When Ni4FeGeO8 (R3m) is calculated with r2SCAN+U, the conventional cell volume (hexagonal axes) is 425.0 Å³ and the number of formula units Z is 3.
We ran GFN1-xTB (tight binding) on zinc blende GaP (F4̄3m) and found that its conventional cell volume is 180.2 Å³ and its number of atoms in the cell is 8.
We ran DFT-r2SCAN on HfAu₃ (Pmmn) and found that its conventional cell volume (8 atoms) is 143.7 Å³.
We ran PET-OMat-S+D3(BJ) (machine-learned potential) on Cs₂CoSeSF (Cm) and found that its conventional cell volume (12 atoms) is 275.6 Å³.
We ran PET-MAD-S 1.6 (machine-learned potential) on TaTi₆ (I4/mmm) and found that its conventional cell volume is 243.3 Å³, its number of atoms in the cell is 14 and its volume per atom is 17.38 Å³.
We ran PET-MAD-S 1.6+D3(BJ) (machine-learned potential) on CsNa₂CuO₂ (I4/mmm) and found that its conventional cell volume (Z = 2) is 206.3 Å³.
When Ti3S2Se4 (P3m1) is calculated with rVV10, the conventional cell volume is 193.8 Å³ and the number of formula units Z is 1.
We ran DFT (LDA) on BNbO₄ (I4₁/amd) and found that its conventional cell volume is 207.7 Å³ and its number of atoms in the cell is 24.
We ran vdW-DF3-opt2 on L12 ErPt₃ and found that its conventional cell volume (4 atoms) is 67.32 Å³.
We ran DFT-PBEsol on KNaSrCaBr₆ (R3) and found that its conventional cell volume (hexagonal axes, 30 atoms) is 1021 Å³.
When Li4MgSb2 (R3m) is calculated with DFT-r2SCAN, the conventional cell volume (hexagonal axes) is 430.1 Å³, the number of atoms in the cell is 21 and the volume per atom is 20.48 Å³.
We ran r2SCAN+rVV10 on Cs₂SrI₄ (I4/mmm) and found that its conventional cell volume (14 atoms) is 760.5 Å³.
We ran PET-OMat-S (machine-learned potential) on CsYTe₂ (P3̄m1) and found that its conventional cell volume (4 atoms) is 162.0 Å³.
We ran DFT-r2SCAN on YBe2Si2 (P4/nmm) and found that its conventional cell volume is 144.5 Å³ and its number of formula units Z is 2.
When TaV3Pd4 (I4mm) is calculated with PET-OMat-S (machine-learned potential), the conventional cell volume (Z = 2) is 240.2 Å³.
We ran MACE-MPA-0 (machine-learned potential) on HfZrC2 (P4/nmm) and found that its conventional cell volume is 103.2 Å³ and its number of formula units Z is 2.